First-principles data

We ran DFT-PBEsol on SrZn2O3 (Immm) (-4.5% biaxial strain in the (001) plane) and found that its longest distance from Sr to its first shell of neighbours is 2.621 Å and its strain normal to the (001) plane is 4.208 %.
When Sr2FeAuO6 (R-3) is calculated with DFT-PBEsol (remark: not the ground state), the density of states within about 0.2 eV of the Fermi level is 0.253 states/eV per atom, the spin polarisation near the Fermi level is -22.79 % and the largest spin moment on one atom is 2.622 μB.
We ran DFT-r2SCAN on Sn at infinite dilution in hR3-calcium disilicide (remark: it replaces Si; with a chemical potential of -0.07 eV for the replaced atom) and found that its heat of solution from its element is 0.21 eV.
When LaGdCuO4 (Pbcm) is calculated with r2SCAN+U, the shear modulus is 62 GPa and the Young's modulus is 161 GPa.